Calculated properties

According to r2SCAN meta-GGA, monoclinic Cd3BeSeTe3 (space group Cm, no. 8) has a unit-cell volume of 482.8 Å³ and a number of atoms in the cell of 16.
At the SevenNet-l3i5 (machine-learned potential) level, tetragonal AlIn4Ti5 (space group P4/mmm, no. 123) shows a conventional cell volume of 184.2 Å³ and a number of formula units Z of 1.
At the DFT-LDA level, hexagonal Bi2Sn2Ca (space group P63/mmc, no. 194) shows a conventional cell volume (Z = 2) of 352.5 Å³.
At the r2SCAN+rVV10 level, tetragonal BeOsV2P2 (space group P-4m2, no. 115) shows a volume of the unit cell (6 atoms) of 71.58 Å³ and a volume per atom of 11.93 Å³.